First-principles data

SrCoGe2 (Cmcm) by r2SCAN => energy above the hull (EAH) 84 meV per atom, atomization energy per atom 3.93 eV per atom, Fermi-level density of states 0.48 per eV per atom, γ_band 4.52 mJ/(mol K²), ρ_calc 6.24 g/cm^3
Nb6NiRu (#200) by r2SCAN => energy above the hull (EAH) 42 meV per atom, atomization energy per atom 6.34 eV per atom, Fermi-level density of states 0.83 per eV per atom, γ_band 15.76 mJ/(mol K²), ρ_calc 8.93 g/cm^3
TiVMoRh (#216) by r2SCAN => energy above the hull (EAH) 52 meV per atom, atomization energy per atom 5.55 eV per atom, Fermi-level density of states 0.39 per eV per atom, γ_band 3.68 mJ/(mol K²), ρ_calc 8.60 g/cm^3
Pd4BiAs2 (#136) by r2SCAN => energy above the hull (EAH) 101 meV per atom, atomization energy per atom 3.74 eV per atom, Fermi-level density of states 0.34 per eV per atom, γ_band 5.60 mJ/(mol K²), ρ_calc 10.44 g/cm^3, formation energy with SOC -0.222 eV per atom